First-principles data

Task: estimate the HSE06 result for ScIn3BN5 (R3m).
Answer: conventional cell volume (hexagonal axes, Z = 3) 404.9 Å³ and volume per atom 13.50 Å³

Task: estimate the PBEsol+U result for B2 MgSc (Pm-3m).
Answer: unit-cell volume 45.26 Å³ and number of formula units Z 1

Task: estimate the BLYP result for Nb6VPt (Pm-3).
Answer: unit cell volume 144.9 Å³ and number of formula units Z 1

Task: estimate the r²SCAN result for Sn6SiO8 (F-43m).
Answer: unit-cell volume (Z = 4) 1111 Å³ and volume per atom 18.52 Å³

Task: estimate the Stillinger-Weber (force field) result for Cd4Zn4Te7Se (P3m1).
Answer: cell volume V (16 atoms) 483.9 Å³

Q: What does r²SCAN give for LuCuS2 (P3m1)?
A: The unit-cell volume (4 atoms) is 77.47 Å³.

Task: estimate the PET-OMat-S (machine-learned potential) result for Nb4Mo (I4/m).
Answer: conventional cell volume 177.3 Å³, number of formula units Z 2 and volume per atom 17.73 Å³

Q: What does r²SCAN give for AcB6 (Cmmm)?
A: The cell volume V (14 atoms) is 196.7 Å³.

Q: What does r2SCAN+U give for 12R-Rb2LiFeF6 (R-3m)?
A: The unit cell volume (hexagonal axes) is 855.0 Å³ and the number of formula units Z is 6.

Task: estimate the PBEsol result for Si2GeC (Cm).
Answer: conventional cell volume (8 atoms) 105.3 Å³

Q: What does r²SCAN give for BaCuGe (Pnma)?
A: The unit cell volume is 324.6 Å³, the number of formula units Z is 4 and the volume per atom is 27.05 Å³.

Q: What does PBEsol give for GaAl6NAs6 (Cm)?
A: The volume of the conventional unit cell is 574.6 Å³ and the number of atoms in the cell is 28.